Computed values

- tetragonal AgHg<sub>2</sub>AlTe<sub>4</sub> [I-42m, tetragonal], antisite Ag on the Hg sublattice, at the chemical potential limit most favorable to the defect: r2SCAN+rVV10 with HSE06 band edges formation energy ΔE<sub>f</sub> with the Fermi level at the center of the bandgap 0.20 eV
- Y6WO12 [R-3], Y vacancy, in the growth that favours it most: r2SCAN with HSE06 band edges formation energy ΔE<sub>f</sub> with the Fermi level at the center of the bandgap 3.61 eV